According to r²SCAN shifted to the HSE06 gap, LiMg₂N₄Tc (Pmn2₁) has a refractive index n (λ → ∞) of 2.41, a clamped-ion dielectric permittivity ε(∞) of 5.81, a refractive index n (λ = 589 nm) of 2.58, a Δn (long-wavelength limit) of 0.007, an optical birefringence at 589 nm of 0.005 and an Abbe's number of 10. According to r²SCAN shifted to the HSE06 gap, tetragonal Bi₄O₁₂Ti₃ has a refractive index n (λ → ∞) of 2.50, a clamped-ion dielectric permittivity ε(∞) of 6.26, a refractive index n (λ = 589 nm) of 2.61, a Δn (long-wavelength limit) of 0.067, an optical birefringence at 589 nm of 0.082 and an Abbe's number of 19. When Bi4O12Ti3 (phase not stated) is measured, the refractive index is 2.59 (single crystal). At the r²SCAN shifted to the HSE06 gap level, F₃In₂ (P1̄) shows a refractive index n (λ → ∞) of 2.49, a clamped-ion dielectric permittivity ε(∞) of 6.21, a Δn (long-wavelength limit) of 1.142, an optical birefringence at 589 nm of 0.211, a photon energy hν at the 1 per micron onset of direct absorption of 1.46 eV and a calculated blueshift of the absorption onset from the bandgap of 0.69 eV. At the r²SCAN shifted to the HSE06 gap level, LaCeBeN3 (P21/m) shows a refractive index n (λ → ∞) of 2.86, a clamped-ion dielectric permittivity ε(∞) of 8.15, a refractive index n (λ = 589 nm) of 3.41, a Δn (long-wavelength limit) of 0.146, an optical birefringence at 589 nm of 0.263 and a photon energy hν at the 1 per micron onset of direct absorption of 1.86 eV. At the r²SCAN shifted to the HSE06 gap level, AgF₆Na₂Sc (R3) shows a refractive index n (λ → ∞) of 1.47, a clamped-ion dielectric permittivity ε(∞) of 2.16, a refractive index n (λ = 589 nm) of 1.48, a Δn (long-wavelength limit) of 0.002, an optical birefringence at 589 nm of 0.002 and an Abbe's number of 66. According to r²SCAN+rVV10 shifted to the HSE06 gap, F₉N₂Rb₃ (P321) has a refractive index n (λ → ∞) of 1.38, a clamped-ion dielectric permittivity ε(∞) of 1.91, a refractive index n (λ = 589 nm) of 1.39, a Δn (long-wavelength limit) of 0.055, an optical birefringence at 589 nm of 0.057 and an Abbe's number of 65. At the r²SCAN+rVV10 shifted to the HSE06 gap level, AlKTe₂ (I4/mcm) shows a refractive index n (λ → ∞) of 2.44, a clamped-ion dielectric permittivity ε(∞) of 5.97, a refractive index n (λ = 589 nm) of 2.62, a Δn (long-wavelength limit) of 0.209, an optical birefringence at 589 nm of 0.260 and a photon energy hν at the 1 per micron onset of direct absorption of 3.24 eV. At the r²SCAN+rVV10 shifted to the HSE06 gap level, PbSe₄ThTl₂ (P2/m) shows a refractive index n (λ → ∞) of 3.01, a clamped-ion dielectric permittivity ε(∞) of 9.05, a refractive index n (λ = 589 nm) of 3.54, a Δn (long-wavelength limit) of 0.025, an optical birefringence at 589 nm of 0.287 and a photon energy hν at the 1 per micron onset of direct absorption of 2.05 eV. At the r²SCAN+rVV10 shifted to the HSE06 gap level, C₁₄H₁₂BrF₃O₂ (P2₁) shows a refractive index n (λ → ∞) of 1.68, a clamped-ion dielectric permittivity ε(∞) of 2.81, a refractive index n (λ = 589 nm) of 1.71, a Δn (long-wavelength limit) of 0.114, an optical birefringence at 589 nm of 0.128 and an Abbe's number of 30. At the r²SCAN shifted to the HSE06 gap level, GaO₆PbSb (P3̄1c) shows a refractive index n (λ → ∞) of 2.21, a clamped-ion dielectric permittivity ε(∞) of 4.90, a refractive index n (λ = 589 nm) of 2.34, a Δn (long-wavelength limit) of 0.014, an optical birefringence at 589 nm of 0.179 and a photon energy hν at the 1 per micron onset of direct absorption of 1.55 eV. According to r²SCAN+rVV10 shifted to the HSE06 gap, CsI₄Na₂Rb (P2/m) has a refractive index n (λ → ∞) of 1.78, a clamped-ion dielectric permittivity ε(∞) of 3.16, a refractive index n (λ = 589 nm) of 1.82, a Δn (long-wavelength limit) of 0.014, an optical birefringence at 589 nm of 0.016 and an Abbe's number of 26. According to r²SCAN shifted to the HSE06 gap, KLiHfO3 (Cmcm) has a refractive index n (λ → ∞) of 1.80, a clamped-ion dielectric permittivity ε(∞) of 3.23, a refractive index n (λ = 589 nm) of 1.82, a Δn (long-wavelength limit) of 0.116, an optical birefringence at 589 nm of 0.125 and an Abbe's number of 46.